According to HSE, interstitial nickel at the interface between SiO₂ and Si(001), in a structural model that includes a dimer (1.69·10¹⁴ at./cm²) (remark: another sort of site lies lower; an idealized interface; this method failed its lab check) has a segregation energy (from the interior of Si) of -0.21 eV and a potential step from the dopant (rise of SiO2's bands against Si's) of -0.02 eV.

At the r²SCAN level, tetragonal ZrNb₂W (P4/mmm, No. 123) shows a states at Fermi level with spin-orbit coupling of 1.30 per eV per atom and a cohesive energy with spin-orbit coupling of 6.40 eV/atom.

At the HSE12s+SOC level, tetragonal NbMoO₄ (I4̄m2, No. 119) shows a density of states within about 0.2 eV of the Fermi level of 0.211 states/eV per atom.

At the r²SCAN level, monoclinic ScUZr₂N₄ (P2/m, No. 10) shows a formation energy of -1.91 eV/atom.